A missing gallium atom in BBaF2GaO3 (P63/m, No. 176) was studied in r2SCAN with HSE06 band edges, where its (0/-) charge transition level above the VBM equals 2.10 eV, its (0/-) charge transition level below the CBM equals 5.11 eV, its (-/2-) charge transition level above the VBM equals 2.52 eV, its (-/2-) charge transition level below the CBM equals 4.69 eV, its (2-/3-) charge transition level above the VBM equals 3.25 eV and its (2-/3-) charge transition level below the CBM equals 3.97 eV.